Calculated properties

Formula  Symmetry  Method  Remark  Net moment [μB/formula unit]
barium silver indium phosphide (BaAgInP₂)  I4̄m2  HSEsol  -  0.00
Tm₂Ti₂O₅Te₂  I4/mmm  r2SCAN+rVV10  4f moments left out  0.00
VTiSSe₃  P3m1  LDA  another spin order may be lower  0.91
K₄(O₂)₃  Cc  r²SCAN  -  1.0
Lu3PtAl3Ge2  P-62m  r2SCAN+rVV10  -  0.00
InMo₆S₈ Chevrel phase  -  r2SCAN+rVV10  -  0.00
intermetallic Ce₂Mn₉Al₈  R3̄m  r²SCAN  -  10.14
MnPd2Pt8  C2/m  r²SCAN  -  0.00
rubidium silver iron fluoride (RbAgFeF₆)  P4/nmm  r2SCAN+U  -  0.00
Nb2OsB2  P4/mnc  r²SCAN  -  0.00
Mg₂InSbN₄  Pmn2₁  r2SCAN+rVV10  -  0.00
yttrium rhodium silicide (Y₂Rh₃Si₂)  C2/m  r²SCAN  -  0.00
rubidium iron sulfide (RbFeS₂)  C2/c  GGA-PBEsol  other calculations of this phase find no net moment  0.99
Zn₂SiSe₄  I4̄2m  r²SCAN  -  0.00
AgW₂S₄I  P2/c  r2SCAN+rVV10  -  0.00
potassium ruthenium chloride (K₂RuCl₆)  P3̄m1  LDA  another spin order may be lower  2.00